r²SCAN shifted to the HSE06 gap predicts that Pt3TeO8 (P63mc) has a theoretical energy difference ΔE (absorption onset minus band gap) of 0.26 eV, an absorption threshold for vertical transitions at α = 10 μm⁻¹ of 2.37 eV, an absorption coefficient at 589 nm from direct transitions of 2.4 per μm and a photovoltaic efficiency limit of a 0.5 μm film from direct optical transitions of 23.4 %.

r²SCAN shifted to the HSE06 gap gives MnLi3NaH6 (R-3m) a theoretical energy difference ΔE (absorption onset minus band gap) of 0.09 eV, an absorption threshold for vertical transitions at α = 10 μm⁻¹ of 4.27 eV, an absorption coefficient at 589 nm from direct transitions of 0.00 per μm and a photovoltaic efficiency limit of a 0.5 μm film from direct optical transitions of 5.6 %.

r²SCAN+rVV10 shifted to the HSE06 gap predicts that Bi2Se3 (P-3m1) has a theoretical energy difference ΔE (absorption onset minus band gap) of 0.44 eV, an absorption threshold for vertical transitions at α = 10 μm⁻¹ of 2.04 eV, an absorption coefficient at 589 nm from direct transitions of 16 per μm and a photovoltaic efficiency limit of a 0.5 μm film from direct optical transitions of 21.9 %.

r²SCAN+U shifted to the HSE06 gap gives Ti2CeO5 (P-1) a theoretical energy difference ΔE (absorption onset minus band gap) of 0.02 eV, an absorption coefficient at 589 nm from direct transitions of 4.4 per μm and a photovoltaic efficiency limit of a 0.5 μm film from direct optical transitions of 27.5 %.

r²SCAN shifted to the HSE06 gap predicts that MgZn4O5 (P3m1) has a theoretical energy difference ΔE (absorption onset minus band gap) of 0.01 eV, an absorption threshold for vertical transitions at α = 10 μm⁻¹ of 3.93 eV, an absorption coefficient at 589 nm from direct transitions of 0.00 per μm and a photovoltaic efficiency limit of a 0.5 μm film from direct optical transitions of 8.0 %.

r²SCAN+U+rVV10 shifted to the HSE06 gap gives InCrF4 (C2/m) a theoretical energy difference ΔE (absorption onset minus band gap) of 0.41 eV, an absorption threshold for vertical transitions at α = 10 μm⁻¹ of 3.52 eV, an absorption coefficient at 589 nm from direct transitions of 0.00 per μm and a photovoltaic efficiency limit of a 0.5 μm film from direct optical transitions of 11.6 %.

r²SCAN+U shifted to the HSE06 gap gives U3SrBa4O12 (C2) a theoretical energy difference ΔE (absorption onset minus band gap) of 0.04 eV, an absorption threshold for vertical transitions at α = 10 μm⁻¹ of 5.46 eV, an absorption coefficient at 589 nm from direct transitions of 2.6 per μm and a photovoltaic efficiency limit of a 0.5 μm film from direct optical transitions of 20.4 %.